With r2SCAN+rVV10 with HSE06 band edges, we obtain for Nb on the W site in monoclinic W2SeS3 [Pm] (1a position (0, 0, 0), optimal growth conditions for forming this defect) a formation energy (EF = Eg/2) of -0.35 eV. With r2SCAN+rVV10 with HSE06 band edges, we obtain for Li on the Cd site in tetragonal CdZnSe2 [I-42d] (Δμ at the growth limit of lowest defect ΔHf) a formation energy (EF = Eg/2) of 0.17 eV. Calculations on Zr on the Sc site in perovskite LaScO3 (Δμ at the growth limit of lowest defect ΔHf) with r2SCAN with HSE06 band edges (remark: further charges may be stable) yield a formation energy (EF = Eg/2) of -1.46 eV. Calculations on a B vacancy in orthorhombic La3BO3N2 [Pnma] (Δμ at the growth limit of lowest defect ΔHf) with r2SCAN with HSE06 band edges yield a formation energy (EF = Eg/2) of 3.23 eV. With r2SCAN with HSE06 band edges, we obtain for Fe on Zn's site in Zn2TaN3 [Cmc21] (in equilibrium with the phases into which the crystal would decompose) a formation energy (EF = Eg/2) of 0.68 eV. Calculations on F on the O site in triclinic Ga3AlO6 [P-1] (Wyckoff 2i, x = 0.23, y = 0.33, z = 0.39, growth conditions giving the defect its lowest formation energy) with r2SCAN with HSE06 band edges (remark: further charges may be stable) yield a formation energy (EF = Eg/2) of -0.34 eV. Calculations on Sn on In's site in InGaN2 [Pmc21] (in equilibrium with the phases into which the crystal would decompose) with r2SCAN with HSE06 band edges (remark: further charges may be stable) yield a formation energy (EF = Eg/2) of -0.55 eV. Calculations on O on the Cl site in triclinic C3H4BN2Cl3 [P-1] (chemical potentials from equilibrium with the compound's decomposition products, position 2i, (x, y, z) = (0.26, 0.25, 0.94)) with r2SCAN+rVV10 with HSE06 band edges yield a formation energy (EF = Eg/2) of 1.27 eV. With r2SCAN with HSE06 band edges, we obtain for F on the O site in tetragonal TiSnO4 [I4_1md] (Wyckoff position 8b at (0, 0.2, 0.24), most favourable chemical potential limit for the defect) (remark: further charges may be stable) a formation energy (EF = Eg/2) of -1.00 eV. Calculations on Li on the Zn site in monoclinic Bi6ZnO7(PO4)2 [C2] (Δμ at the growth limit of lowest defect ΔHf) with r2SCAN with HSE06 band edges yield a formation energy (EF = Eg/2) of 0.08 eV. With r2SCAN+rVV10 with HSE06 band edges, we obtain for Sn on the In site in monoclinic Ag2In2Te3S [C2] (Δμ at the growth limit of lowest defect ΔHf) a formation energy (EF = Eg/2) of 0.46 eV. Calculations on In on the Sn site in HfNiSn half-Heusler (Δμ at the growth limit of lowest defect ΔHf) with r2SCAN with HSE06 band edges yield a formation energy (EF = Eg/2) of 0.23 eV. With r2SCAN with HSE06 band edges, we obtain for an O vacancy in monoclinic CoNbO4 [C2/m] (chemical potentials from equilibrium with the compound's decomposition products, position 4i, (x, y, z) = (0.26, 0, 0.64)) (remark: further charges may be stable) a formation energy (EF = Eg/2) of 2.38 eV. Calculations on O on the P site in monoclinic BeSiAsP [Cc] (Δμ at the growth limit of lowest defect ΔHf) with r2SCAN with HSE06 band edges yield a formation energy (EF = Eg/2) of 3.30 eV. With r2SCAN with HSE06 band edges, we obtain for a Cu vacancy in tetragonal CuAlGeS4 [I-4] (Δμ at the growth limit of lowest defect ΔHf) a formation energy (EF = Eg/2) of -0.01 eV. Calculations on a Sr vacancy in tetragonal SrTiO3 [P4mm] (Δμ at the growth limit of lowest defect ΔHf) with r2SCAN with HSE06 band edges (remark: By its imaginary polar vibration the perfect crystal would distort at 0 K, and these numbers are for the undistorted form) yield a formation energy (EF = Eg/2) of 1.08 eV.